Na₇Lu₈PdS₁₆ (space group Cm); r2SCAN; total magnetic moment 0.00 μB per formula unit
lead cobalt tungstate (Pb₂CoWO₆) (space group C2/m); r2SCAN; total magnetic moment 0.00 μB per formula unit